Simulation summary

According to RPBE against the same mixture relaxed again, Hf4Zr16O37S (P1) (compare: mixture) has a RPBE energy relative to the mixture of competing phases of 78 meV atom⁻¹.